Computed values

| crystal | symmetry | method | result | measured |
|---|---|---|---|---|
| LiAuCm4O8 | Cmmm | r2SCAN meta-GGA | formation energy relative to the convex hull 10 meV/atom; energy of cohesion 5.87 eV atom⁻¹; calculated density 11.43 g/cm3; total magnetic moment 0.00 μB per formula unit; SOC-corrected formation energy -2.797 eV atom⁻¹ | - |
| Rb2AgF6 | I4/mmm | r2SCAN meta-GGA | formation energy relative to the convex hull 8 meV/atom; energy of cohesion 3.08 eV atom⁻¹; calculated density 4.12 g/cm3 | - |
| orthorhombic Hg2PdF4 | Immm | r2SCAN+rVV10 | formation energy relative to the convex hull 74 meV/atom; energy of cohesion 2.71 eV atom⁻¹; calculated density 8.04 g/cm3; SOC-corrected formation energy -1.340 eV atom⁻¹ | - |
| trigonal Li2PtBr6 | P-31m | r2SCAN+rVV10 | formation energy relative to the convex hull 0.0 meV/atom; energy of cohesion 3.02 eV atom⁻¹; calculated density 4.98 g/cm3; SOC-corrected formation energy -0.984 eV atom⁻¹ | - |
| cubic Cs2KAgF6 | Fm-3m | r2SCAN meta-GGA | formation energy relative to the convex hull 0.0 meV/atom; energy of cohesion 3.41 eV atom⁻¹; calculated density 4.48 g/cm3 | - |
| orthorhombic NaMgH3 | Pnma | r2SCAN meta-GGA | formation energy relative to the convex hull 0.0 meV/atom; energy of cohesion 2.26 eV atom⁻¹; calculated density 1.52 g/cm3 | - |
| tetragonal CsRb4CuO2Se | P4/mmm | r2SCAN+rVV10 | formation energy relative to the convex hull 5 meV/atom; energy of cohesion 3.06 eV atom⁻¹; calculated density 3.80 g/cm3 | - |
| tetragonal KAtBr4 | I4/mcm | r2SCAN+rVV10 | formation energy relative to the convex hull 0.0 meV/atom; calculated density 4.29 g/cm3; SOC-corrected formation energy -0.844 eV atom⁻¹ | - |
| tetragonal Rb3Np2O5F2 | I4/mmm | r2SCAN meta-GGA | formation energy relative to the convex hull 49 meV/atom; energy of cohesion 5.32 eV atom⁻¹; calculated density 6.43 g/cm3 | - |
| tetragonal Li2CaCeF8 | I-4 | r2SCAN meta-GGA | formation energy relative to the convex hull 0.0 meV/atom; energy of cohesion 5.16 eV atom⁻¹; calculated density 3.90 g/cm3 | - |
| orthorhombic ordered KI0.25Cl0.75 | Cmmm | r2SCAN+rVV10 | formation energy relative to the convex hull 26 meV/atom; energy of cohesion 3.25 eV atom⁻¹; calculated density 2.42 g/cm3; SOC-corrected formation energy -2.110 eV atom⁻¹ | - |
| Zn3V2TeO10 | P21/c | r2SCAN meta-GGA | formation energy relative to the convex hull 0.0 meV/atom; energy of cohesion 4.74 eV atom⁻¹; calculated density 4.48 g/cm3; SOC-corrected formation energy -1.961 eV atom⁻¹ | Zn3V2TeO10 (phase not stated): density 4.447 g/cm³ (calculated from X-ray cell) |